Calculated properties

Within DFT-r2SCAN, a-B0.32C0.15N0.25H0.28 (1.753 g/cm3) (remark: a learned potential made the glass) is found to have an ε(0) of 4.617.
Li2Ba2AsBi [#40] was studied in PET-OMAD-S (machine-learned potential), where its transverse elastic wave velocity in the polycrystal equals 2.090 km s⁻¹ and its Debye temperature from elastic wave velocities equals 222.7 K.
Si(100) with a Rh2Si overlayer, with Er segregation was studied in DFT-r2SCAN, where its specific interfacial energy equals -0.06 J m-2.
SrAu2Al2 [#139] was studied in DFT-r2SCAN, where its enthalpy of formation equals -0.7 eV/atom.
Within DFT-r2SCAN, Ta2GaSb3 [#115] is found to have a ρλ along the worst axis of 66.8 ×10⁻¹⁶ Ω m².
Within DFT-r2SCAN, VTi2SiC4 [#156] (uniaxial [11-20] strain of -1%) is found to have a unit-cell parameter a of 3.211 Å, a cell parameter along the c axis of 10.72 Å, a calculated density of 3.890 g/cm3, a mean distance to the closest neighbouring atom of 1.944 Å, a shortest bond length from Si to its first coordination sphere of 1.878 Å and a largest Si–ligand distance in the first coordination shell of 1.947 Å.
A bismuth-on-ruthenium substitution in CsCl-type VRu (substitution level 1/16) was studied in r2SCAN+rVV10, where its substitution energy E_sub equals 3.3 eV.
Within DFT-HSE06, Ta7Ni6 [#166] is found to have a near-Fermi-level density of states (DOS, window half-width ≈ 0.4 eV) of 0.628 states/eV per atom.
LaMgZn [P-6m2] was studied in DFT-r2SCAN, where its free-carrier plasma frequency equals 3.95 eV, its rms Fermi velocity ⟨v_F²⟩^(1/2) equals 4.40 ×10⁵ m/s, its bulk resistivity × electron mean free path equals 14.5 ×10⁻¹⁶ Ω m², its ħω_p,min equals 3.31 eV, its ħω_p (max) equals 5.00 eV and its product of resistivity and electron mean free path along the most favourable axis equals 8.96 ×10⁻¹⁶ Ω m².
Holes in the valence band of BiPdSbO6 [#149] was studied in HSE06+SOC, where its max. power factor/τ (Seebeck magnitude ≥ 100 μV/K, T = 300 K) equals 7.4 ×10¹⁰ W/(m K² s).
C6H10NNaO9S [#2] was studied in r2SCAN+rVV10 shifted to the HSE06 gap, where its refractive index at 589 nm in a direction 40° from the b axis equals 1.52, its 589 nm refractive index along an indicatrix axis inclined at 49° to a equals 1.90 and its refractive index at 589 nm at 38° to the c axis equals 1.94.
Within DFT-HSE06, Au3Ag [#25] (remark: doubtful: it includes the strain energy of another functional's geometry) is found to have an enthalpy of formation of 0.0 eV/atom.
Pb3SnSe4 [#123] was studied in r2SCAN+rVV10, where its Pb 6s PDOS at EF (states/eV/Pb atom) equals 0.00, its Pb 6p PDOS at EF (states/eV/Pb atom) equals 0.004, its Sn 5s PDOS at EF (states/eV/Sn atom) equals 0.002, its Sn 5p PDOS at EF (states/eV/Sn atom) equals 0.004 and its Se 4p PDOS at EF (states/eV/Se atom) equals 0.001.
KAgB2Br8 [R-3] was studied in r2SCAN+rVV10, where its hull distance equals 14 meV per atom, its crystal binding energy relative to isolated atoms equals 3.15 eV/atom and its calculated density equals 4.21 g/cm3.
Within r2SCAN+rVV10, C18H14N2 [#4] is found to have a CBM effective mass of 9.80 m0.
Within r2SCAN+rVV10, CsK3Te2 [#26] is found to have a computed SOC-corrected minimum direct gap of 2.32 eV.